Calculated properties

| compound | space group | case | theory | result |
|---|---|---|---|---|
| Hf$_3$Si$_2$/InP(110) | - | - | r²SCAN | interface energy 0.465 J/m² |
| Ca$_2$LiPaS$_5$ | Cmc2$_1$ | - | r2SCAN+rVV10 | volume 24.6 Å³/atom |
| La4SnSbS2 | P2/m | - | r2SCAN+rVV10 | wavelength (dip in reflectance) 570 nm; reflectance (dip in reflectance) 31 % |
| (100) orthorhombic FeGaO$_3$ surface | Pna2$_1$ | top layer 3 O, then Fe$_2$Ga$_2$O$_3$, from the bulk band edges | r2SCAN+U | surface ionization energy 7.22 eV |